Simulation summary

Within PBEsol, rhombohedral ordered Cd$_{0.25}$Zn$_{0.75}$Te (R3m) is found to have a lattice constant a of 4.356 Å, a lattice constant c of 42.94 Å, a density of 5.782 g/cm³, a mean distance to the nearest neighbour of 2.646 Å, a shortest distance from Zn to its first shell of neighbours of 2.621 Å and a longest distance from Zn to its first shell of neighbours of 2.652 Å.

Within r2SCAN+U, spinel cadmium chromite (Fd$\bar{3}$m) is found to have a lattice constant a of 8.624 Å. Experiment gives it a = 8.567 Å (spinel).

Within r²SCAN, C substituting for O in β-PbO2 (P42/mnm) (3.12% C) is found to have a lattice constant a of 5.006 Å, a lattice constant c of 3.415 Å, a mean distance from the doped site to its 3 nearest neighbours of 2.284 Å and a change in volume per atom of 1.162 %.

monoclinic YScN$_{2}$ (C2) was studied in r²SCAN, where its lattice constant a equals 5.779 Å, its lattice constant b equals 10.00 Å, its lattice constant c equals 5.775 Å, its density equals 5.131 g/cm³, its mean distance to the nearest neighbour equals 2.294 Å and its β of the conventional cell equals 109.6 °.